Within r2SCAN+U, Ba$_{2}$CeMnO$_{5}$ (No. 14) is found to have a total magnetic moment of 0.00 μB/formula unit.
Within HSE06+D3, half-Heusler ScPtSb is found to have a total magnetic moment of 0.00 μB/formula unit.